calcium squarate (I4_1/amd)
functional: HSE
volume: 13.7 Å³ per atom

Zn4V2O9 (P2_1), hydrogen interstitial
functional: r²SCAN with HSE06 band edges
emission width at 300 K (hole capture at charge 0): 0.60 eV